Computed values

## MgIrO₄ (P2₁/c)
HSE06 results
electron effective mass: 0.88 electron masses

## Ra₂MgB₆O₁₂ (R3̄)
r2SCAN results
electron effective mass: 0.47 electron masses